First-principles data

Q: What does r2SCAN+rVV10 give for Tl2SmDyS4 (space group #10)?
A: The unit cell volume (Z = 1) is 209.8 Å³ and the volume per atom is 26.23 Å³.

Q: What does MACE-MPA-0 (machine-learned potential) give for Ga2H3P3O9 (space group #176)?
A: The unit cell volume (34 atoms) is 419.3 Å³.

Q: What does r2SCANh give for Ag2CuPS4 (space group I-4)?
A: The unit cell volume is 319.5 Å³ and the number of atoms in the cell is 16.

Task: estimate the r²SCAN result for BaPdSn3 (space group #107).
Answer: unit cell volume (Z = 2) 273.0 Å³ and volume per atom 27.30 Å³

Q: What does PET-OMAD-S+D3(BJ) (machine-learned potential) give for VSe2H (space group #160)?
A: The unit cell volume (hexagonal axes, 12 atoms) is 162.0 Å³.

Q: What does PBEsol give for LiHg2 (space group #191)?
A: The unit cell volume is 62.34 Å³, the number of formula units Z is 1 and the volume per atom is 20.78 Å³.

Q: What does r2SCAN+U give for Ba3Ti2TaO9 (space group #164)?
A: The unit cell volume (Z = 1) is 198.2 Å³.

Task: estimate the r2SCAN+rVV10 result for Rb2AgVSe4 (space group #70).
Answer: unit cell volume 1928 Å³ and number of atoms in the cell 64

Q: What does r²SCAN give for ordered Hf0.25Zr0.5Ti0.25O2 (space group #38)?
A: The unit cell volume (24 atoms) is 261.2 Å³.

Task: estimate the HSE06 result for Sr2MgO2Cl2 (space group #139).
Answer: unit cell volume (Z = 2) 253.5 Å³

Q: What does PET-MAD-S 1.6+D3(BJ) (machine-learned potential) give for Cu2CdSiSe2Te2 (space group Fmm2)?
A: The unit cell volume is 789.6 Å³, the number of formula units Z is 4 and the volume per atom is 24.68 Å³.

Task: estimate the PBE result for cubic strontium titanium oxide (space group #221).
Answer: unit cell volume 61.00 Å³ and number of formula units Z 1

Q: What does revPBE+D3(BJ) give for CsLuS2 (space group #166)?
A: The unit cell volume (hexagonal axes) is 325.9 Å³ and the number of formula units Z is 3.

Task: estimate the PBE+D3(BJ) result for In2CS (space group #156).
Answer: unit cell volume (Z = 1) 84.97 Å³

Task: estimate the r2SCAN+rVV10 result for Ba2BiRhN2 (space group #123).
Answer: unit cell volume 157.7 Å³ and number of formula units Z 1

Task: estimate the PBE+U result for MnSbO3F (space group P21/c).
Answer: unit cell volume (24 atoms) 314.2 Å³ and volume per atom 13.09 Å³

Q: What does r²SCAN give for RbNiO6I (space group #149)?
A: The unit cell volume (Z = 1) is 137.3 Å³.

Q: What does PBEsol give for PbCd2SeTe2 (space group #156)?
A: The unit cell volume (Z = 1) is 211.9 Å³.

Q: What does r²SCAN give for ordered K1.5Na0.5PO3F (space group #164)?
A: The unit cell volume (14 atoms) is 209.0 Å³ and the volume per atom is 14.93 Å³.

Task: estimate the PBEsol+D3(BJ) result for CsK5P2 (space group P3m1).
Answer: unit cell volume 266.2 Å³ and number of formula units Z 1

Q: What does r²SCAN give for MoGeSi (space group #129)?
A: The unit cell volume (6 atoms) is 89.94 Å³.

Task: estimate the r²SCAN result for Ba2CeWO6 (space group #225).
Answer: unit cell volume (40 atoms) 626.0 Å³ and volume per atom 15.65 Å³

Task: estimate the r²SCAN result for Mg4Sc3S8 (space group C2/m).
Answer: unit cell volume (30 atoms) 561.9 Å³

Q: What does LAK give for ThSi (space group Pnma)?
A: The unit cell volume (Z = 4) is 200.0 Å³ and the volume per atom is 25.00 Å³.